r²SCAN gives cubic Cu2Ag6Zn3Si2 (I-43m) a bulk elastic modulus of 110 GPa.
PET-OMat-S (machine-learned potential) gives orthorhombic SrZn2AlSi (Imm2) a bulk elastic modulus of 57 GPa.
r²SCAN predicts that hexagonal Sc3Os3Ge2B (P-62m) has a bulk elastic modulus of 187 GPa.
r2SCAN+U gives monoclinic lithium cobalt phosphate (LiCoPO4) (Cc) a bulk elastic modulus of 65 GPa.
MACE-MPA-0+D3(BJ) (machine-learned potential) gives monoclinic ScSb3Se4TeS (Pm) a bulk elastic modulus of 35 GPa.
PBEsol predicts that orthorhombic V4CrMo3 (Fmmm) has a bulk elastic modulus of 238 GPa.
r²SCAN gives TiFe14Ge (Cmmm) a bulk elastic modulus of 167 GPa.
r²SCAN gives Pd7Au3 (C2/m) a bulk elastic modulus of 174 GPa.
r²SCAN predicts that rhombohedral CoNi (R-3m) has a bulk elastic modulus of 222 GPa.
r²SCAN predicts that orthorhombic LaY2PdPt2Sn3 (Amm2) has a bulk elastic modulus of 106 GPa.
r²SCAN predicts that monoclinic Sr4O3F2 (C2/m) has a bulk elastic modulus of 68 GPa.
revPBE gives A15 Mo3Si (Pm-3n) a bulk elastic modulus of 243 GPa.
r²SCAN gives orthorhombic TiPt2Au (Pmmn) a bulk elastic modulus of 224 GPa.
r²SCAN gives tetragonal Sr2MnPt3Si4 (P-4m2) a bulk elastic modulus of 111 GPa.
r²SCAN predicts that PdAu2Zn6 (C2/m) has a bulk elastic modulus of 128 GPa.
PBEsol predicts that tetragonal Rb2LiZrOF5 (I4mm) has a bulk elastic modulus of 38 GPa.
rVV10 gives MnGeO3 (Pmma) (remark: not the ground state) a bulk elastic modulus of 72 GPa.
r2SCAN+rVV10 predicts that hexagonal InAlSe3 (P61) has a bulk elastic modulus of 33 GPa.
r²SCAN predicts that rhombohedral Ca2Pt3O8 (R-3m) has a bulk elastic modulus of 133 GPa.
PBEsol predicts that orthorhombic Cd3Zn2Se4Te (Imm2) has a bulk elastic modulus of 53 GPa.
r2SCAN+rVV10 predicts that monoclinic Tb(NO3)3 (P21/c) has a bulk elastic modulus of 28 GPa.
r²SCAN gives monoclinic LiGaSi2O6 (C2/c) a bulk elastic modulus of 130 GPa.
r²SCAN predicts that CaPtZn2Si (Imm2) has a bulk elastic modulus of 93 GPa.
r²SCAN gives orthorhombic Zr2Pd2Au (Cmcm) a bulk elastic modulus of 150 GPa.